Computed values

| compound | symmetry | system | functional | result | lab value |
|---|---|---|---|---|---|
| Cl11Gd6Ir | C2/m | - | r2SCAN+rVV10 | energy above hull 5 meV/atom; cohesive energy 4.98 eV/atom; density 5.70 g/cm³; formation energy with spin-orbit coupling -2.328 eV/atom | - |
| cubic F3KZn | - | on the r2SCAN structure | r2SCAN with independent particles and r2SCAN's gap, at 589 nm | refractive index 1.53; birefringence 0.000 | refractive index 1.53 (at 589 nm) |
| AgCl4CuK2 | Imma | - | r2SCAN+rVV10 | field gradient Vzz (Ag) -14.9 ×10²¹ V/m²; field gradient's asymmetry (Ag) 0.01; field gradient Vzz (Cu) -7.50 ×10²¹ V/m²; field gradient's asymmetry (Cu) 0.07; quadrupole coupling size (Cu) 39.9 MHz; highest NQR line (Cu) 20.0 MHz | - |
| Mg3MoN3(001) surface | Cmcm | Mg3MoN3 termination above Mg3MoN3 | DFT (r2SCAN) | outer atoms move out from slab middle (Mg) -0.07 Å; outer atoms move out from slab middle (Mo) 0.02 Å | - |
| C2GaW3 | P63/mmc | at 16 GPa | MS2 | density of states within about 0.4 eV of the Fermi level 0.582 states/eV per atom | - |
| CaPdTe | P63/mmc | - | hybrid DFT (HSE06) | calculated least direct gap 0.23 eV; calculated band gap with spin-orbit coupling 0.11 eV; calculated least direct gap with spin-orbit coupling 0.11 eV | - |
| CdGeSe4Zn | I-4 | - | DFT (r2SCAN) | highest zone-centre vibration of the computed cell 279.0 cm⁻¹; energy of mixing from Cd2GeSe4 and Zn2GeSe4 in the I-42m structure 1.196 meV/atom | - |
| MgPbSeS | I41md | - | DFT (PBEsol) | hole mass (harmonic mean over directions) 0.212 m_e | - |